DFT results

Compound; Symmetry; Functional; Result
trigonal BiGaSbO₆; #163; DFT (r2SCAN); resistivity times mean free path along worst axis 32.7 ×10⁻¹⁶ Ω m²
ZrNbGe2Sb2; P4mm; DFT (r2SCAN); resistivity times mean free path along worst axis 86.5 ×10⁻¹⁶ Ω m²
tetragonal ScZr₂Cu; #99; DFT (r2SCAN); "resistivity times mean free path along worst axis 21.3 ×10⁻¹⁶ Ω m²; spin polarisation of current -14 %"
rhombohedral Pt₂CuAg; #160; DFT (r2SCAN); resistivity times mean free path along worst axis 16.6 ×10⁻¹⁶ Ω m²
ScNi4Ga8; I4/mmm; DFT (r2SCAN); resistivity times mean free path along worst axis 15.9 ×10⁻¹⁶ Ω m²
tetragonal V₅GaSi₂; #140; DFT (r2SCAN); resistivity times mean free path along worst axis 25.8 ×10⁻¹⁶ Ω m²
VGaAl; I4/mmm; DFT (r2SCAN); resistivity times mean free path along worst axis 65.4 ×10⁻¹⁶ Ω m²
orthorhombic Ag₂Au₃Zn₂; #71; DFT (r2SCAN); resistivity times mean free path along worst axis 15.2 ×10⁻¹⁶ Ω m²
Hf6NiSn2; P-62m; DFT (r2SCAN); resistivity times mean free path along worst axis 53.4 ×10⁻¹⁶ Ω m²
tetragonal BaGe₂Te₄; #87; r2SCAN+rVV10; resistivity times mean free path along worst axis 62.9 ×10⁻¹⁶ Ω m²
monoclinic TaP₄; #15; DFT (r2SCAN); resistivity times mean free path along worst axis 27.8 ×10⁻¹⁶ Ω m²
tetragonal ordered LaPd₂Ge₁.₅Si₀.₅; #115; DFT (r2SCAN); resistivity times mean free path along worst axis 26.8 ×10⁻¹⁶ Ω m²
monoclinic PdCuAg; #12; DFT (r2SCAN); resistivity times mean free path along worst axis 11.0 ×10⁻¹⁶ Ω m²
orthorhombic BaCuAl; #62; DFT (r2SCAN); resistivity times mean free path along worst axis 78.2 ×10⁻¹⁶ Ω m²
orthorhombic GdAl; #63; DFT (r2SCAN); resistivity times mean free path along worst axis 87.5 ×10⁻¹⁶ Ω m²
rhombohedral Sr₃La₃YTe₈; #166; r2SCAN+rVV10; resistivity times mean free path along worst axis 38.8 ×10⁻¹⁶ Ω m²
hexagonal NpPt₆B₂; #191; DFT (r2SCAN); resistivity times mean free path along worst axis 17.2 ×10⁻¹⁶ Ω m²
NiCr2Te6; P-31m; r2SCAN+rVV10; resistivity times mean free path along worst axis 51.3 ×10⁻¹⁶ Ω m²
monoclinic AgZn₆Al₂; #12; DFT (r2SCAN); resistivity times mean free path along worst axis 14.7 ×10⁻¹⁶ Ω m²
orthorhombic NaBa₂O; #67; r2SCAN+rVV10; resistivity times mean free path along worst axis 49.3 ×10⁻¹⁶ Ω m²
tetragonal Ba₂Pd₄Sn₃Sb; #115; DFT (r2SCAN); resistivity times mean free path along worst axis 59.1 ×10⁻¹⁶ Ω m²
HfTi2InC; P4/mmm; DFT (r2SCAN); "resistivity times mean free path along worst axis 21.5 ×10⁻¹⁶ Ω m²; spin polarisation of current -20 %"
orthorhombic Ti₂IrZn; #63; DFT (r2SCAN); resistivity times mean free path along worst axis 23.5 ×10⁻¹⁶ Ω m²
orthorhombic Sr₂PdAs₃; #69; r2SCAN+rVV10; resistivity times mean free path along worst axis 84.4 ×10⁻¹⁶ Ω m²
hexagonal NiRh₃Ir₃; #176; DFT (r2SCAN); "resistivity times mean free path along worst axis 15.5 ×10⁻¹⁶ Ω m²; spin polarisation of current -30 %"
AlSb2O6; P321; DFT (r2SCAN); resistivity times mean free path along worst axis 62.5 ×10⁻¹⁶ Ω m²
hexagonal Y₂Cu₃Ga₆; #189; DFT (r2SCAN); resistivity times mean free path along worst axis 25.3 ×10⁻¹⁶ Ω m²
Fe2Sn3; P-4c2; DFT (r2SCAN); "resistivity times mean free path along worst axis 391 ×10⁻¹⁶ Ω m²; spin polarisation of current 4 %"
orthorhombic VNi₅Pt₂; #55; DFT (r2SCAN); "resistivity times mean free path along worst axis 16.5 ×10⁻¹⁶ Ω m²; spin polarisation of current 41 %"
tetragonal SrRuOsP₂; #119; DFT (r2SCAN); resistivity times mean free path along worst axis 24.0 ×10⁻¹⁶ Ω m²
hexagonal Ca₂MgIn₆; #191; DFT (r2SCAN); resistivity times mean free path along worst axis 16.1 ×10⁻¹⁶ Ω m²
tetragonal BaSr₉Ca₂; #123; DFT (r2SCAN); "resistivity times mean free path along worst axis 47.5 ×10⁻¹⁶ Ω m²; spin polarisation of current 17 %"